First-principles data

[r2SCAN+rVV10] Ba2FN3O [C2/c]: net magnetic moment = 0.00 μB per formula unit
[rev-vdW-DF2] CrCuIN [R3m] (remark: not the ground state): net magnetic moment = 3.21 μB per formula unit
[DFT-r2SCAN] Sc3GeB [P4/mbm]: net magnetic moment = 0.00 μB per formula unit
[DFT-r2SCAN] BiSi31 [I-43m]: net magnetic moment = 0.00 μB per formula unit
[PW91] IrNaO6Sr3 [R-3c]: net magnetic moment = 1.99 μB per formula unit
[r2SCAN+rVV10] La2MgSnTe6 [P4mm]: net magnetic moment = 0.00 μB per formula unit
[r2SCAN+rVV10] Y2Pd3Te3 [Imm2]: net magnetic moment = 0.00 μB per formula unit
[DFT-r2SCAN] BaVO2(PO4) [C2]: net magnetic moment = 0.00 μB per formula unit
[DFT-HSE06] Mn3NPt [P-4m2]: net magnetic moment = 0.00 μB per formula unit
[r2SCANh] Cu3PSe2S2 [Pmn21]: net magnetic moment = 0.00 μB per formula unit
[DFT-HSE06] Nb3O6Ti [R-3]: net magnetic moment = 0.00 μB per formula unit
[DFT-r2SCAN] Al24MnTi7 [P4/mmm]: net magnetic moment = 0.00 μB per formula unit